Calculated properties

Bi$_{3}$O$_{3}$(AsO$_{4}$) in R3m, No. 160 by r2SCAN (remark: signs depend on the cell's orientation) -> second harmonic generation (SHG) coefficient d$_{33}$ -6.84 pm/V, second harmonic generation (SHG) coefficient d$_{22}$ -4.88 pm/V, second harmonic generation (SHG) coefficient d$_{31}$ -4.37 pm/V
ordered Cd$_{0.75}$Zn$_{0.25}$Se in P$\bar{4}$3m, No. 215 by r2SCAN (remark: signs depend on the cell's orientation) -> second harmonic generation (SHG) coefficient d$_{14}$ 30.3 pm/V
ZnGe(SO$_{4}$)$_{3}$ in R3c, No. 161 by r2SCAN (remark: signs depend on the cell's orientation) -> second harmonic generation (SHG) coefficient d$_{22}$ 0.83 pm/V, second harmonic generation (SHG) coefficient d$_{33}$ 0.78 pm/V, second harmonic generation (SHG) coefficient d$_{31}$ 0.04 pm/V
molybdic anhydride (MoO$_{3}$) in R3c, No. 161 by r2SCAN (remark: signs depend on the cell's orientation) -> second harmonic generation (SHG) coefficient d$_{33}$ 31.7 pm/V, second harmonic generation (SHG) coefficient d$_{31}$ 26.3 pm/V, second harmonic generation (SHG) coefficient d$_{22}$ 15.0 pm/V
Ca$_{2}$ZnSb$_{2}$ in Cmc2$_{1}$, No. 36 by r2SCAN (remark: signs depend on the cell's orientation) -> second harmonic generation (SHG) coefficient d$_{33}$ -123 pm/V, second harmonic generation (SHG) coefficient d$_{31}$ -34.6 pm/V, second harmonic generation (SHG) coefficient d$_{32}$ -3.45 pm/V
Sr$_{2}$B$_{5}$O$_{9}$(OH)·H$_{2}$O in P1, No. 1 by r2SCAN (remark: signs depend on the cell's orientation) -> second harmonic generation (SHG) coefficient d$_{22}$ 0.72 pm/V, second harmonic generation (SHG) coefficient d$_{13}$ -0.69 pm/V, second harmonic generation (SHG) coefficient d$_{33}$ -0.60 pm/V, second harmonic generation (SHG) coefficient d$_{12}$ 0.60 pm/V, second harmonic generation (SHG) coefficient d$_{16}$ -0.58 pm/V, second harmonic generation (SHG) coefficient d$_{32}$ 0.50 pm/V
Sr$_{3}$LaTa$_{3}$O$_{12}$ in R3m, No. 160 by r2SCAN (remark: signs depend on the cell's orientation) -> second harmonic generation (SHG) coefficient d$_{22}$ 2.01 pm/V, second harmonic generation (SHG) coefficient d$_{33}$ 0.80 pm/V, second harmonic generation (SHG) coefficient d$_{31}$ 0.05 pm/V
LiBaAs in P-6m2 by r2SCAN (remark: signs depend on the cell's orientation) -> second harmonic generation (SHG) coefficient d$_{22}$ 46.0 pm/V
ordered Mg$_{0.5}$Cd$_{0.5}$Te$_{0.5}$Se$_{0.5}$ in R3m, No. 160 by r2SCAN (remark: signs depend on the cell's orientation) -> second harmonic generation (SHG) coefficient d$_{33}$ -26.9 pm/V, second harmonic generation (SHG) coefficient d$_{22}$ 15.6 pm/V, second harmonic generation (SHG) coefficient d$_{31}$ 4.44 pm/V
SbPS in P1, No. 1 by r2SCAN (remark: signs depend on the cell's orientation) -> second harmonic generation (SHG) coefficient d$_{33}$ -59.3 pm/V, second harmonic generation (SHG) coefficient d$_{11}$ 32.3 pm/V, second harmonic generation (SHG) coefficient d$_{12}$ -27.2 pm/V, second harmonic generation (SHG) coefficient d$_{31}$ 22.5 pm/V, second harmonic generation (SHG) coefficient d$_{32}$ -15.7 pm/V, second harmonic generation (SHG) coefficient d$_{14}$ -14.2 pm/V
LaAg$_{2}$BiO$_{2}$Se$_{2}$ in P4mm, No. 99 by r2SCAN (remark: signs depend on the cell's orientation) -> second harmonic generation (SHG) coefficient d$_{31}$ 112 pm/V, second harmonic generation (SHG) coefficient d$_{33}$ -17.5 pm/V
bismuth disulfide (BiS$_{2}$) in P2$_{1}$, No. 4 by r2SCAN (remark: signs depend on the cell's orientation) -> second harmonic generation (SHG) coefficient d$_{22}$ 94.5 pm/V, second harmonic generation (SHG) coefficient d$_{23}$ 33.3 pm/V, second harmonic generation (SHG) coefficient d$_{16}$ 15.6 pm/V, second harmonic generation (SHG) coefficient d$_{14}$ 0.01 pm/V
Ag$_{2}$CuPO$_{4}$ in P1, No. 1 by r2SCAN (remark: signs depend on the cell's orientation) -> second harmonic generation (SHG) coefficient d$_{12}$ -18.8 pm/V, second harmonic generation (SHG) coefficient d$_{13}$ -12.2 pm/V, second harmonic generation (SHG) coefficient d$_{32}$ -8.39 pm/V, second harmonic generation (SHG) coefficient d$_{14}$ 5.10 pm/V
majindeite (Mg$_{2}$Mo$_{3}$O$_{8}$) by r2SCAN (remark: signs depend on the cell's orientation) -> second harmonic generation (SHG) coefficient d$_{33}$ 8.26 pm/V, second harmonic generation (SHG) coefficient d$_{31}$ -7.27 pm/V
CaAg$_{2}$TiS$_{4}$ in I$\bar{4}$2m, No. 121 by r2SCAN (remark: signs depend on the cell's orientation) -> second harmonic generation (SHG) coefficient d$_{14}$ -42.4 pm/V
CaLaAsTe in R3m, No. 160 by r2SCAN (remark: signs depend on the cell's orientation) -> second harmonic generation (SHG) coefficient d$_{33}$ -14.2 pm/V, second harmonic generation (SHG) coefficient d$_{31}$ -6.22 pm/V, second harmonic generation (SHG) coefficient d$_{22}$ 2.36 pm/V
CdBeS$_{2}$ in I$\bar{4}$2d, No. 122 by r2SCAN (remark: signs depend on the cell's orientation) -> second harmonic generation (SHG) coefficient d$_{14}$ 9.01 pm/V
La3CuSiS7 in P63 by r2SCAN (remark: signs depend on the cell's orientation) -> second harmonic generation (SHG) coefficient d$_{31}$ -1.86 pm/V, second harmonic generation (SHG) coefficient d$_{33}$ 0.26 pm/V
Ca$_{3}$Lu$_{4}$O$_{9}$ in R3, No. 146 by r2SCAN (remark: signs depend on the cell's orientation) -> second harmonic generation (SHG) coefficient d$_{11}$ -1.96 pm/V, second harmonic generation (SHG) coefficient d$_{22}$ -0.22 pm/V, second harmonic generation (SHG) coefficient d$_{33}$ 0.14 pm/V, second harmonic generation (SHG) coefficient d$_{31}$ 0.03 pm/V